DFT results

r2SCAN with HSE06 band edges predicts that the Li_Cd defect in chalcopyrite cadmium silicon phosphide has an acceptor ionization energy (0/−1) of 0.04 eV and an E_CBM - E(0/−1) of 1.98 eV.
DD-RSH-CAM gives the Al_Si defect in monoclinic Al₄SiO₈ in C2/m, #12 (remark: further charges may be stable) an acceptor ionization energy (0/−1) of 2.41 eV and an E_CBM - E(0/−1) of 6.48 eV.
HSE06 gives interstitial Ga in InGa2As3 in Cc (remark: further charges may be stable) an E(+3/+1) - E_VBM of 0.15 eV, an E_CBM - E(+3/+1) of 0.86 eV, an E(+1/0) - E_VBM of 1.01 eV and a donor ionization energy (+1/0) of 0.00 eV.
DD-RSH-CAM predicts that interstitial H in InAl3N4 in Cm has an E(+1/−1) - E_VBM of 3.17 eV and an E_CBM - E(+1/−1) of 0.92 eV.